IrLaSi3 (space group I4mm) was studied in r2SCAN, where its phonon-limited resistivity at 300 K along the best direction in r2SCAN equals 25.40 μΩ cm, its ratio of the highest to the lowest resistivity by direction in r2SCAN equals 1.1, its phonon-limited resistivity at 77 K by Ziman's formula in r2SCAN equals 3.20 μΩ cm, its rise of the phonon-limited resistivity with temperature at 300 K in r2SCAN equals 0.39 % per K, its Drude lifetime of the electrons at 300 K in r2SCAN equals 10.9 fs and its plasma energy in r2SCAN equals 4.07 eV.
calcite-type TiBO3 (space group R-3c) was studied in PBE, where its density equals 3.71 g/cm³, its energy above competing phases equals 85 meV/atom, its cohesive energy equals 6.76 eV/atom and its states at Fermi level equals 0.66 per eV per atom.
ReO3-type HfCaF6 was studied in HSE06, where its magnetic moment equals 0.00 μB per atom.
Ga3Mo2Ti3H (space group P63/mcm) was studied in r2SCAN (remark: the magnetic order is undecided), where its magnetic moment equals 0.06 μB per atom.
Within PBE, Ta2VRu3 (space group C2/m) is found to have a formation energy of -0.30 eV per atom.
Within r2SCAN+rVV10, KOH (space group Cmc21) is found to have a density of 2.35 g/cm³, an energy above competing phases of -185 meV/atom and a cohesive energy of 3.52 eV/atom. When KOH (P21/m) is measured, the density is 2.06 g/cm³ (298 K) and the cohesive energy is 980.82 kJ/mol, or 3.3885 eV per atom (enthalpy of atomisation at 298 K).
Within r2SCAN, RuNiAs (space group P4/nmm) is found to have a magnetic moment of 0.30 μB per atom.
Within r2SCAN, rhombohedral WLaN3 is found to have a volume of 13.0 Å³ per atom.
Within r2SCAN, AlCsH4 (space group F-43m) is found to have a density of 2.13 g/cm³, an energy above competing phases of 30 meV/atom and a cohesive energy of 2.54 eV/atom.
InNaSe2 (space group R-3m) (biaxially strained by +3.6% in the (0001) plane) was studied in PBEsol, where its lattice constant a equals 4.112 Å, its lattice constant c equals 20.29 Å, its density equals 4.959 g/cm³, its mean distance to the nearest neighbour equals 2.861 Å, its shortest distance from In to its first shell of neighbours equals 2.802 Å and its longest distance from In to its first shell of neighbours equals 2.802 Å. In the lab, unstrained InNaSe2 (CsCl2I type, R-3m) shows a = 3.972, c = 20.89 Å.
rorisite (CaFCl) (P = 6 GPa) was studied in GW (G0W0@PBEsol), where its calculated smallest direct gap equals 8.589 eV.
Within PBEsol with the coupling to phonons, NaCu4S4 (space group P-3m1) is found to have a Sommerfeld coefficient γ of 6.46 mJ/(mol K²).
Within PBEsol, Pd2Cu2Zn3Sn (space group R-3m) (wavelength: 800, thickness: 10) is found to have a least plasma energy over polarisations of 7.49 eV, a reflectance at 800 nm of 90 %, a plasmonic quality −ε1/ε2 at 800 nm of 4.00, a lightness L* of 76, a redness a* of 10 and a yellowness b* of 5.
Y2TlF7 (space group C2/m) was studied in PBE, where its density equals 5.75 g/cm³, its energy above competing phases equals 85 meV/atom and its cohesive energy equals 5.43 eV/atom.
Within r2SCAN, Be3PtSc3Si2 (space group P-62m) is found to have a volume of 14.9 Å³ per atom.
Sn3InIr (space group P3121) was studied in PBE, where its density equals 9.24 g/cm³, its cohesive energy equals 4.00 eV/atom and its states at Fermi level equals 0.38 per eV per atom.